First-principles data

At the DFT-PBEsol level, MgYAu2 (space group Fm-3m) shows a mean free path l$_{e}$ of conduction electrons at room temperature of 5.966 nm.